DFT results

TaAg2In in F-43m by DFT-r2SCAN => cell volume 294.7 Å³, number of formula units Z 4